| Crystal | Space group | Functional | Remark | Result |
|---|---|---|---|---|
| monoclinic SnZrPb₂S₆ | Cm | MACE-MPA-0 (machine-learned potential) | doubtful: it relaxed to a cell whose proportions differ from the given one's by over 8% | unit cell volume 564.7 Å³; number of atoms in the cell 20 |
| In2GaSb3 | P3m1 | PBE | - | conventional cell volume 206.2 Å³; number of formula units Z 1; volume per atom 34.37 Å³ |